First-principles data

[r2SCAN+rVV10] CrB2O6 [I-42m, no. 121]: net magnetic moment = 0.00 μB per formula unit
[r2SCAN] La2Co2Ag [Cmmm, no. 65]: net moment = 0.00 μB/formula unit
[r2SCAN] Nd3CuO [Cmcm, no. 63] (remark: 4f moments left out): total magnetization = 0.27 μB per formula unit
[r2SCAN] Ti3TaFe2 [P4/mmm, no. 123]: magnetic moment per formula unit = 0.28 μB